Computed values

CsCl-type LaZn was studied in MS2, where its unit-cell volume equals 50.84 Å³ and its number of formula units Z equals 1.